DFT results

| formula | space group | case | method | theoretical smallest direct gap [eV] |
|---|---|---|---|---|
| Cd₄Hg₂SeTe₅ | Cm, #8 | under 3 GPa pressure | WC | 0.256 |